Computed values

According to r2SCAN+rVV10, one cadmium and one magnesium atom with their lattice sites swapped in ordered Mg$_{0.5}$Cd$_{0.5}$Te (space group R3m) (charge: 0) has an energy to exchange two nearby atoms of 0.00 eV. At the r2SCAN level, P and Rh on each other's sites in arsenopyrite-type RhP2 (space group P21/c) (charge: 0) shows an energy to exchange two nearby atoms of 3.92 eV. At the r2SCAN level, Au and Sn on each other's sites in eta-AuSn4 (space group Ccce) (charge: 0) shows an energy to exchange two nearby atoms of 0.82 eV. According to r2SCAN+U, Mn and Y on each other's sites in BaYMn2O5 (space group P4/mmm) (charge: 0) has an energy to exchange two nearby atoms of 2.24 eV. At the r2SCAN level, one calcium and one scandium atom with their lattice sites swapped in Ca$_{3}$Sc$_{2}$Ge$_{3}$O$_{12}$ garnet (charge: 0) shows an energy to exchange two nearby atoms of 1.86 eV. According to r2SCAN, one arsenic and one gallium atom with their lattice sites swapped in chalcopyrite GaAs$_{0.5}$P$_{0.5}$ (charge: 0) has an energy to exchange two nearby atoms of 2.84 eV. At the r2SCAN level, B and Mg on each other's sites in MgB7 (space group Imma) (charge: 0) (remark: ends as another defect, in which an exchanged atom lies far from the site that it was given) shows an energy to exchange two nearby atoms of 4.15 eV. At the r2SCAN+rVV10 level, one bromine and one oxygen atom with their lattice sites swapped in NbOBr$_{2}$ (space group C2) (charge: 0) (remark: ends as another defect, in which an exchanged atom lies far from the site that it was given) shows an energy to exchange two nearby atoms of 2.89 eV. At the r2SCAN level, Mn and Sc on each other's sites in MnSc2Se4 (space group Fd-3m) (charge: 0) shows an energy to exchange two nearby atoms of 1.06 eV. According to r2SCAN, one cadmium and one mercury atom with their lattice sites swapped in ordered Hg$_{0.5}$Cd$_{0.5}$O (space group C2/m) (charge: 0) has an energy to exchange two nearby atoms of 1.65 eV. According to r2SCAN, one niobium and one sulfur atom with their lattice sites swapped in Nb$_{3}$S$_{4}$ (space group P6$_{3}$/m) (charge: 0) has an energy to exchange two nearby atoms of 7.76 eV. At the r2SCAN level, Al and Sn on each other's sites in LaAlSn (space group I41md) (charge: 0) shows an energy to exchange two nearby atoms of 0.41 eV. At the r2SCAN level, one aluminum and one gallium atom with their lattice sites swapped in ordered Ga$_{1.5}$Al$_{0.5}$O$_{3}$ (space group R$\bar{3}$) (charge: 0) shows an energy to exchange two nearby atoms of -0.04 eV. At the r2SCAN level, Cr and P on each other's sites in CrP2 (space group C2/m) (charge: 0) shows an energy to exchange two nearby atoms of 4.54 eV. According to r2SCAN, Ir and Y on each other's sites in B2 YIr (space group Pm-3m) (charge: 0) has an energy to exchange two nearby atoms of 4.72 eV. According to r2SCAN, S and Zn on each other's sites in 10H-ZnS (space group P63mc) (charge: 0) has an energy to exchange two nearby atoms of 7.51 eV. According to r2SCAN, one barium and one tantalum atom with their lattice sites swapped in BaTa$_{2}$O$_{6}$ (space group P$\bar{3}$1m) (charge: 0) (remark: ends as another defect, in which an exchanged atom lies far from the site that it was given) has an energy to exchange two nearby atoms of 5.97 eV. According to r2SCAN+U, one chromium and one potassium atom with their lattice sites swapped in KCr(SO$_{4}$)$_{2}$ (space group P$\bar{3}$) (charge: 0) (remark: ends as another defect, in which an exchanged atom lies far from the site that it was given) has an energy to exchange two nearby atoms of 5.20 eV. At the r2SCAN level, Ag and Zn on each other's sites in AgZnF3 (space group R-3) (charge: 0) shows an energy to exchange two nearby atoms of 1.20 eV. At the r2SCAN level, one scandium and one yttrium atom with their lattice sites swapped in YSc$_{3}$O$_{6}$ (space group P2$_{1}$/m) (charge: 0) shows an energy to exchange two nearby atoms of 0.78 eV.